{"compound": "LaRhSi", "space_group": "#198", "lab value": "superconducting temperature 4.35 K (cubic)", "method": "r²SCAN", "electron phonon coupling lambda": 0.32, "three lowest branches share of lambda [%]": 21, "superconducting temperature [K]": 0.00, "superconducting temperature anisotropic [K]": 0.00, "Sommerfeld coefficient with phonon enhancement [mJ/(K² mol of formula units)]": 2.7, "states of both spins at Fermi level [per eV per atom]": 0.29}
{"compound": "C15 CaPt2", "space_group": "#227", "method": "PBEsol + SOC", "electron phonon coupling lambda": 0.47, "three lowest branches share of lambda [%]": 19, "superconducting temperature [K]": 0.68, "superconducting temperature anisotropic [K]": 0.78, "superconducting temperature by McMillan's formula [K]": 0.76, "superconducting temperature by Allen and Dynes formula [K]": 0.77}
{"compound": "Sc5SiSe4", "space_group": "#87", "method": "r²SCAN", "electron phonon coupling lambda": 0.34, "three lowest branches share of lambda [%]": 12, "superconducting temperature [K]": 0.00, "superconducting temperature anisotropic [K]": 0.11, "Sommerfeld coefficient with phonon enhancement [mJ/(K² mol of formula units)]": 16, "states of both spins at Fermi level [per eV per atom]": 0.50}
{"compound": "HfAu3", "space_group": "#59", "method": "r²SCAN", "electron phonon coupling lambda": 0.39, "three lowest branches share of lambda [%]": 29, "superconducting temperature [K]": 0.13, "superconducting temperature anisotropic [K]": 0.15, "superconducting temperature by McMillan's formula [K]": 0.14, "superconducting temperature by Allen and Dynes formula [K]": 0.15}
{"compound": "Ni2TaAl", "space_group": "Fm-3m", "method": "r²SCAN", "electron phonon coupling lambda": 0.86, "three lowest branches share of lambda [%]": 77, "superconducting temperature [K]": 4.1, "superconducting temperature anisotropic [K]": 4.3, "superconducting temperature by McMillan's formula [K]": 4.5, "superconducting temperature by Allen and Dynes formula [K]": 4.7}
{"compound": "potassium graphite (KC8)", "lab value": "electron–phonon coupling constant 0.3 (by McMillan's formula, from measured Tc and Debye temperature, Coulomb pseudopotential 0.1 assumed), superconducting temperature 0.134 K (stage 1; varies between samples, ac magnetic susceptibility)", "method": "r²SCAN", "electron phonon coupling lambda": 0.43, "three lowest branches share of lambda [%]": 14, "superconducting temperature [K]": 1.5, "superconducting temperature anisotropic [K]": 2.3, "superconducting temperature by McMillan's formula [K]": 2.5, "superconducting temperature by Allen and Dynes formula [K]": 2.5}
{"compound": "ErRh2Si2", "space_group": "#139", "method": "r²SCAN", "electron phonon coupling lambda": 0.34, "three lowest branches share of lambda [%]": 26, "superconducting temperature without 4f moments [K]": 0.00, "superconducting temperature anisotropic without 4f moments [K]": 0.11, "Sommerfeld coefficient with phonon enhancement [mJ/(K² mol of formula units)]": 6.9, "states of both spins at Fermi level [per eV per atom]": 0.44}
{"compound": "TiP-type ZrAs", "space_group": "#194", "method": "r²SCAN", "electron phonon coupling lambda": 0.25, "three lowest branches share of lambda [%]": 17, "superconducting temperature [K]": 0.00, "superconducting temperature anisotropic [K]": 0.00, "Sommerfeld coefficient with phonon enhancement [mJ/(K² mol of formula units)]": 2.1, "states of both spins at Fermi level [per eV per atom]": 0.36}
{"compound": "theta-CuAl2", "lab value": "superconducting temperature 1 K", "method": "r²SCAN", "electron phonon coupling lambda": 0.41, "three lowest branches share of lambda [%]": 28, "superconducting temperature [K]": 0.43, "superconducting temperature anisotropic [K]": 0.52, "superconducting temperature by McMillan's formula [K]": 0.52, "superconducting temperature by Allen and Dynes formula [K]": 0.53}
{"compound": "YNiAl4", "space_group": "Cmcm", "method": "r²SCAN", "electron phonon coupling lambda": 0.33, "three lowest branches share of lambda [%]": 19, "superconducting temperature [K]": 0.00, "superconducting temperature anisotropic [K]": 0.00, "Sommerfeld coefficient with phonon enhancement [mJ/(K² mol of formula units)]": 6.7, "states of both spins at Fermi level [per eV per atom]": 0.36}
{"compound": "NiAs-type ScTe", "method": "r²SCAN", "electron phonon coupling lambda": 0.34, "three lowest branches share of lambda [%]": 36, "superconducting temperature [K]": 0.00, "superconducting temperature anisotropic [K]": 0.00, "Sommerfeld coefficient with phonon enhancement [mJ/(K² mol of formula units)]": 4.2, "states of both spins at Fermi level [per eV per atom]": 0.67}
{"compound": "NbSe3", "space_group": "#11", "lab value": "superconducting temperature 0.9 K (filamentary superconductivity, compacted powder)", "method": "GGA-PBEsol", "electron phonon coupling lambda": 0.46, "three lowest branches share of lambda [%]": 24, "superconducting temperature [K]": 0.61, "superconducting temperature anisotropic [K]": 1.5, "superconducting temperature by McMillan's formula [K]": 0.71, "superconducting temperature by Allen and Dynes formula [K]": 0.73}